{"compound": "cesium zinc phosphate", "space_group": "Pna21", "method": "r2SCAN", "max. electronic part of the linear EO coefficient r [pm/V]": 0.64}